crystal; space group; theory; volume of the conventional unit cell (Z = 1) [Å³]
TaNb6Zn; Pm-3, no. 200; r2SCAN+SOC; 142.0